Computed values

## Mo3S4Te4W (space group P-6m2, no. 187)
rev-vdW-DF2 results
unit cell volume: 255.8 Å³
number of atoms in the cell: 12
volume per atom: 21.31 Å³

## CsIO6Pb (space group P312, no. 149)
PBEsol+D3 results
volume of the conventional unit cell (9 atoms): 172.4 Å³